{"compound": "Cu1 Ir4 La2 Sn3", "space_group": "P-4m2, #115", "method": "DFT (r2SCAN)", "energy above hull (E_hull) [meV atom⁻¹]": 61, "cohesive energy of the solid [eV atom⁻¹]": 5.57, "density of states at the Fermi energy [per eV per atom]": 0.51, "bare electronic specific heat coefficient γ [mJ/(mol K²)]": 12.1, "calculated density [g cm⁻³]": 11.6, "formation energy with SOC [eV atom⁻¹]": -0.551}
{"compound": "Cu1 Mg1 P1", "space_group": "Pnma, #62", "method": "DFT (r2SCAN)", "crystal density (300 K) [g cm⁻³]": 4.40, "bulk modulus without zero-point or thermal effects [GPa]": 101, "0 K bulk modulus [GPa]": 98, "300 K bulk modulus [GPa]": 94, "Cp(300 K) [J/(mol K)]": 70.8, "specific heat (300 K) [J g⁻¹ K⁻¹]": 0.596}
{"compound": "a-Se55Ge30Ga15", "method": "r²SCAN+rVV10", "remark": "a learned potential made the glass", "lattice vibrational entropy at room temperature [k_B per atom]": 4.73, "ZPE [meV atom⁻¹]": 27.1}
{"compound": "PrNi2B2C", "space_group": "I4/mmm", "method": "DFT (r2SCAN)", "vibrational entropy at 50 K [J/(mol K)]": 7.2, "vibrational entropy at 100 K [J/(mol K)]": 31.2, "vibrational entropy at 200 K [J/(mol K)]": 82.2, "vibrational entropy at 298 K [J/(mol K)]": 124.2, "vibrational entropy at 600 K [J/(mol K)]": 213.0, "vibrational entropy at 1000 K [J/(mol K)]": 285.6}
{"compound": "Ag2 Al1 Sc1 Te4", "space_group": "I-4, #82", "method": "r²SCAN+rVV10", "vibrational entropy at 50 K [J/(mol K)]": 82.4, "vibrational entropy at 100 K [J/(mol K)]": 166.4, "vibrational entropy at 200 K [J/(mol K)]": 281.6, "vibrational entropy at 298 K [J/(mol K)]": 355.2, "vibrational entropy at 600 K [J/(mol K)]": 491.2, "vibrational entropy at 1000 K [J/(mol K)]": 592.8}
{"compound": "Al1 Ga2 In1 O6", "space_group": "Pna21, #33", "method": "a learned potential, harmonic, on a structure that the potential relaxed and DFT didn't", "ω_upper/ω_lower of the lowest phonon gap (MLIP, 1 if none)": 1, "MLIP zero-point energy E_ZPE [meV atom⁻¹]": 75.9, "vibrational contribution to the entropy at T = 298 K (ML potential) [J/(mol K)]": 167}
{"compound": "Co1 Pd1 Sb4", "space_group": "P2/m, #10", "method": "DFT (r2SCAN)", "energy above hull (E_hull) [meV atom⁻¹]": 8, "cohesive energy of the solid [eV atom⁻¹]": 3.40, "density of states at the Fermi energy [per eV per atom]": 0.25, "bare electronic specific heat coefficient γ [mJ/(mol K²)]": 3.60, "calculated density [g cm⁻³]": 8.21, "formation energy with SOC [eV atom⁻¹]": -0.228}
{"compound": "Mg2RhPd", "space_group": "P4/mmm", "method": "DFT (r2SCAN)", "energy above hull (E_hull) [meV atom⁻¹]": 0.0, "cohesive energy of the solid [eV atom⁻¹]": 3.88, "density of states at the Fermi energy [per eV per atom]": 0.26, "bare electronic specific heat coefficient γ [mJ/(mol K²)]": 2.40, "calculated density [g cm⁻³]": 7.09}
{"compound": "Ba2 O6 Te1 Zn1", "space_group": "Fm-3m, #225", "method": "a learned potential, quasi-harmonic to first order, at constant pressure, on a structure that the potential relaxed and DFT didn't", "heat capacity at constant pressure at 300 K by a learned potential [J/(mol K)]": 205}
{"compound": "As4 Ca3 Ga3", "space_group": "P2/m, #10", "method": "PET-MAD, harmonic, at constant volume, on a structure that the potential relaxed and DFT didn't", "harmonic heat capacity at 298 K by a learned potential [J/(mol K)]": 237}
{"compound": "Ir2 Pd1 V2", "space_group": "P4/mbm, #127", "method": "DFT (r2SCAN)", "energy above hull (E_hull) [meV atom⁻¹]": 100, "cohesive energy of the solid [eV atom⁻¹]": 5.95, "density of states at the Fermi energy [per eV per atom]": 0.76, "bare electronic specific heat coefficient γ [mJ/(mol K²)]": 9.00, "calculated density [g cm⁻³]": 13.59, "formation energy with SOC [eV atom⁻¹]": -0.412}
{"compound": "Pd6BiTe", "space_group": "P4/mmm", "method": "DFT (r2SCAN)", "energy above hull (E_hull) [meV atom⁻¹]": 83, "cohesive energy of the solid [eV atom⁻¹]": 3.83, "density of states at the Fermi energy [per eV per atom]": 0.86, "bare electronic specific heat coefficient γ [mJ/(mol K²)]": 16.24, "calculated density [g cm⁻³]": 11.87, "formation energy with SOC [eV atom⁻¹]": -0.149}
{"compound": "B2 Ir1 Rh1 Sr1", "space_group": "I-4m2, #119", "method": "DFT (r2SCAN)", "energy above hull (E_hull) [meV atom⁻¹]": 51, "cohesive energy of the solid [eV atom⁻¹]": 5.98, "density of states at the Fermi energy [per eV per atom]": 0.10, "bare electronic specific heat coefficient γ [mJ/(mol K²)]": 1.15, "calculated density [g cm⁻³]": 8.30, "formation energy with SOC [eV atom⁻¹]": -0.628}
{"compound": "Ga2 Ge3 Lu3 Ni1", "space_group": "P-62m, #189", "method": "PBEsol+DMFT", "Sommerfeld coefficient [mJ/(mol K²)]": 10.359}
{"compound": "Ca2 Ni3 Zn2", "space_group": "C2/m, #12", "method": "DFT (r2SCAN)", "energy above hull (E_hull) [meV atom⁻¹]": 92, "cohesive energy of the solid [eV atom⁻¹]": 3.16, "density of states at the Fermi energy [per eV per atom]": 0.51, "bare electronic specific heat coefficient γ [mJ/(mol K²)]": 8.40, "calculated density [g cm⁻³]": 5.47}
{"compound": "Hf1 Mg1 Ni1 Zn1", "space_group": "F-43m, #216", "system": "in the unit cell of MgHfPtZn", "method": "PBEsol+DMFT", "Sommerfeld coefficient [mJ/(mol K²)]": 6.712}
{"compound": "Co1 La2", "space_group": "C2/m, #12", "method": "DFT (r2SCAN)", "energy above hull (E_hull) [meV atom⁻¹]": 59, "cohesive energy of the solid [eV atom⁻¹]": 4.20, "density of states at the Fermi energy [per eV per atom]": 0.65, "bare electronic specific heat coefficient γ [mJ/(mol K²)]": 4.59, "calculated density [g cm⁻³]": 6.52}
{"compound": "Ti2TaN2", "space_group": "Cmce", "method": "PET-MAD, harmonic, on a structure that the potential relaxed and DFT didn't", "ω_upper/ω_lower of the lowest phonon gap (MLIP, 1 if none)": 1.49, "MLIP zero-point energy E_ZPE [meV atom⁻¹]": 64.8, "vibrational contribution to the entropy at T = 298 K (ML potential) [J/(mol K)]": 96.0}
{"compound": "alpha-ThSi2-type LaSi2", "space_group": "I41/amd", "method": "r²SCAN with the coupling to phonons", "r2SCAN electronic specific heat coefficient γ, including any spin-orbit correction [mJ/(mol K²)]": 4.85, "observed": "Sommerfeld coefficient 6 mJ/(mol K²) (ThSi2 type, polycrystal)"}
{"compound": "Sc2Ti2Ir3", "space_group": "R-3m", "method": "PBEsol+DMFT", "Sommerfeld coefficient [mJ/(mol K²)]": 9.247}
{"compound": "In1 Sn5 Sr2", "space_group": "Immm, #71", "method": "DFT (r2SCAN)", "energy above hull (E_hull) [meV atom⁻¹]": 123, "cohesive energy of the solid [eV atom⁻¹]": 3.13, "density of states at the Fermi energy [per eV per atom]": 0.44, "bare electronic specific heat coefficient γ [mJ/(mol K²)]": 8.24, "calculated density [g cm⁻³]": 6.42, "formation energy with SOC [eV atom⁻¹]": -0.341}
{"compound": "amorphous Si79B11Li10 oxide", "method": "r²SCAN+rVV10", "remark": "a learned potential made the glass", "lattice vibrational entropy at room temperature [k_B per atom]": 1.71, "ZPE [meV atom⁻¹]": 105}
{"compound": "LaScGe2O7", "space_group": "C2", "method": "DFT (r2SCAN)", "vibrational entropy at 50 K [J/(mol K)]": 15, "vibrational entropy at 100 K [J/(mol K)]": 55, "vibrational entropy at 200 K [J/(mol K)]": 143, "vibrational entropy at 298 K [J/(mol K)]": 217, "vibrational entropy at 600 K [J/(mol K)]": 378, "vibrational entropy at 1000 K [J/(mol K)]": 510}
{"compound": "In16 Mg13", "space_group": "I-43m, #217", "method": "DFT (r2SCAN)", "energy above hull (E_hull) [meV atom⁻¹]": 53, "cohesive energy of the solid [eV atom⁻¹]": 2.16, "density of states at the Fermi energy [per eV per atom]": 0.35, "bare electronic specific heat coefficient γ [mJ/(mol K²)]": 23.8, "calculated density [g cm⁻³]": 5.19}
{"compound": "ZnMn(CO3)2", "space_group": "R-3", "method": "r²SCAN+U", "vibrational entropy at 50 K [J/(mol K)]": 8, "vibrational entropy at 100 K [J/(mol K)]": 38, "vibrational entropy at 200 K [J/(mol K)]": 107, "vibrational entropy at 298 K [J/(mol K)]": 163, "vibrational entropy at 600 K [J/(mol K)]": 291, "vibrational entropy at 1000 K [J/(mol K)]": 403}
{"compound": "Hf2 Se8 Sn1 V1", "space_group": "P3m1, #156", "method": "PBEsol+DMFT", "Sommerfeld coefficient [mJ/(mol K²)]": 51.36}
{"compound": "delta′-NbN", "space_group": "P63/mmc", "system": "+0.75% uniaxial strain along [1-100]", "method": "PBEsol+DMFT", "Sommerfeld coefficient [mJ/(mol K²)]": 1.056, "observed": "unstrained NbN (phase not stated): Sommerfeld coefficient 2.6 mJ/(mol K²) (low-temperature specific heat)"}
{"compound": "Ga4 Ir1 La2 Zn3", "space_group": "P-4m2, #115", "method": "DFT (r2SCAN)", "energy above hull (E_hull) [meV atom⁻¹]": 68, "cohesive energy of the solid [eV atom⁻¹]": 3.66, "density of states at the Fermi energy [per eV per atom]": 0.49, "bare electronic specific heat coefficient γ [mJ/(mol K²)]": 11.6, "calculated density [g cm⁻³]": 8.14, "formation energy with SOC [eV atom⁻¹]": -0.587}
{"compound": "CrSbTe4", "space_group": "C2/m", "method": "r²SCAN+rVV10", "energy above hull (E_hull) [meV atom⁻¹]": 41, "cohesive energy of the solid [eV atom⁻¹]": 2.96, "density of states at the Fermi energy [per eV per atom]": 0.50, "bare electronic specific heat coefficient γ [mJ/(mol K²)]": 7.14, "calculated density [g cm⁻³]": 6.56, "formation energy with SOC [eV atom⁻¹]": -0.207}
{"compound": "Ag2CoAl3", "space_group": "P4/mmm", "method": "PBEsol+DMFT", "Sommerfeld coefficient [mJ/(mol K²)]": 11.016}
{"compound": "Ba1 La4 Se5", "space_group": "C2/m, #12", "method": "r²SCAN+rVV10", "energy above hull (E_hull) [meV atom⁻¹]": 27, "cohesive energy of the solid [eV atom⁻¹]": 5.54, "density of states at the Fermi energy [per eV per atom]": 0.53, "bare electronic specific heat coefficient γ [mJ/(mol K²)]": 12.6, "calculated density [g cm⁻³]": 6.16}
{"compound": "Pd3 Se4 U1", "space_group": "Pm-3n, #223", "method": "r²SCAN, quasi-harmonic to first order, at constant pressure, with the electrons' part, if any", "heat capacity at constant pressure at room temperature (r2SCAN) [J/(mol K)]": 194.4}